Simulation summary

Formula; Symmetry; Case; Method; Remark; Result
SrBaSiS4(001); P21/m, No. 11; Ba termination above S, from the bulk band edges; r2SCAN+rVV10; -; surface electron affinity (EA) 0.89 eV
Ti2CaF10(10-2); C2, No. 5; F termination above F and CaTi2F6, from the bulk band edges; HSE06; -; surface electron affinity (EA) 4.79 eV
AgGaS2; Pmn21; (100) surface, 5.8 Å film; MGGAC; -; surface electron affinity (EA) 3.97 eV
Ru2Mg4LiH13(10-10); P63/mmc, No. 194; half a plane of Mg4H6 termination above 4 H, from the bulk band edges; r²SCAN; -; surface electron affinity (EA) 1.82 eV
rhombohedral barium bismuth oxide(11-20); -; 12.4 Å thin film; r²SCAN; -; surface electron affinity (EA) 4.17 eV
Hf3S2SeTe3; -; sheet; r2SCAN+D3(BJ); -; electron affinity (EA) 4.66 eV
ScBiS2; -; (010) film, about 7 Å thick ({11-20} on the underlying hexagonal axes), with La for the outermost Sc; GGA-PBEsol; doubtful: the cells may differ in a second way, such as a distortion that only some of them made, so their differences needn't come from the stated change; electron affinity (EA) 2.94 eV
SnBa2S4(010); Ama2, No. 40; half a plane of Ba termination above S, from the bulk band edges; r2SCAN+rVV10; -; surface electron affinity (EA) 1.67 eV
ordered Cd0.5Zn0.5S; -; (110) thin film, ~10 Å thick ({21-30} of the parent hexagonal lattice), outermost S replaced by Te; HISS; -; electron affinity (EA) 3.70 eV
NaMn(CN)3; R-3; (01-12) surface, ending in Na (out of NaC) over N, C (out of NaC) and N, from the bulk band edges; HSE06; -; surface electron affinity (EA) 4.45 eV
ordered Ga0.75Al0.25P(110); I-42m, No. 121; Ga2P2 termination above GaAlP2, from the bulk band edges; r²SCAN; -; surface electron affinity (EA) 3.78 eV
NiBa2F6(001); I4/mmm, No. 139; F termination above Ba, from the bulk band edges; HSE06; -; surface electron affinity (EA) 1.15 eV
CoTi2O10P2(100); P21/c, No. 14; half a plane of Co termination above O, from the bulk band edges; r2SCAN+U; -; surface electron affinity (EA) 4.25 eV
Zn4P6N12S(211); I-43m, No. 217; half a plane of N termination above N and 3 Zn, from the bulk band edges; HSE06; -; surface electron affinity (EA) 2.02 eV
H3OCdCl3(101); Pnma, No. 62; Cl termination above 2 Cl, from the bulk band edges; r2SCAN+rVV10; -; surface electron affinity (EA) 3.74 eV
ordered Ba0.25Sr0.75O(210); Pm-3m, No. 221; SrO (out of BaSrO2) termination above Sr2O2, from the bulk band edges; r²SCAN; -; surface electron affinity (EA) 0.60 eV
double perovskite IrNd2NaO6(001); -; 0.5 O (out of 2 O) termination above NdO, NdO, 2 O, NaIr, 2 O, NdO, NdO, 2 O and NaIr, from the bulk band edges; r²SCAN; 4f levels left out; surface electron affinity (EA) 4.46 eV
IrCa3SrO6(11-1); C2, No. 5; Sr termination above CaO2, from the bulk band edges; HSE06; -; surface electron affinity (EA) 1.93 eV
Cr2Al4O9(0001); P-3c1, No. 165; Cr termination above 3 O, from the bulk band edges; r2SCAN+U; -; surface electron affinity (EA) 1.01 eV
CuC2NH2Br(11-1); P-1, No. 2; Cu termination above NH, from the bulk band edges; HSE06; -; surface electron affinity (EA) 3.66 eV
ZnYSbO(100); P4/nmm, No. 129; 8.1 Å thin film; GGA-PBEsol; -; surface electron affinity (EA) 2.69 eV
Nb2Rb3Br9(10-10); P63/mmc, No. 194; Br termination above half a plane of Rb and 4 Br, from the bulk band edges; r2SCAN+rVV10; -; surface electron affinity (EA) 3.83 eV
SnSrSiS4(001); P21/m, No. 11; Sn termination above S, from the bulk band edges; r²SCAN; -; surface electron affinity (EA) 3.80 eV
hexagonal gadolinium indate(21-30); -; In0.5O (out of GdInO3) termination above half a plane of O, GdIn0.5O (out of GdInO), half a plane of O and GdInO3, from the bulk band edges; r²SCAN; -; surface electron affinity (EA) 3.36 eV
MgCdS2; R3m; (11-20) surface, 8.1 Å film; TASK; -; surface electron affinity (EA) 2.61 eV
TiLu2O5(001); Cmcm, No. 63; 10.3 Å thin film; SCAN+rVV10; -; surface electron affinity (EA) 1.34 eV
β-CuNa2P2O7(001); -; half a plane of CuO2 termination above O, from the bulk band edges; HSE06; -; surface electron affinity (EA) 3.39 eV
TiZrBa2O6(100); Fm-3m, No. 225; ZrTiO4 termination above Ba2O2, from the bulk band edges; r²SCAN; -; surface electron affinity (EA) 3.53 eV
CaScO5As(110); C2/c, No. 15; O termination above CaOAs, from the bulk band edges; HSE06; -; surface electron affinity (EA) 3.18 eV
Sn4SrTe5(011); Immm, No. 71; half a plane of Te termination above Sn, Te, Sn, Te and Sr, from the bulk band edges; HSE06; -; surface electron affinity (EA) 3.88 eV
ordered W0.5Mo0.5S2; Cmm2, No. 35; 2D sheet, 2-layer stack; r2SCAN+D3(BJ); -; surface electron affinity (EA) 4.22 eV
zinc selenite(001); Pbca, No. 61; O termination above Zn, from the bulk band edges; HSE06; -; surface electron affinity (EA) 1.95 eV